Computed values

burpalite (Na2CaZrSi2O7F2), point defect V_F, site multiplicity 4, Wyckoff letter e, coordinates 0.13 0.61 0.52 by r2SCAN with HSE06 band edges (remark: further charges may be stable) → transition level above valence band (+1/0) 5.34 eV, transition level below conduction band (+1/0) 1.39 eV
Mg2SnGeO6 [Amm2], superlattice period 2 + 2 by revM11 → theoretical band gap 10.05 eV
GdY3RuI5 [P1] by r2SCAN → theoretical band gap 0.21 eV
I41/amd MoB(001) on Fm-3m Cu(111), fit 2 by r2SCAN+rVV10 → work of separation 4.03 J/m², shortest distance across 2.10 Å, contact potential -0.254 eV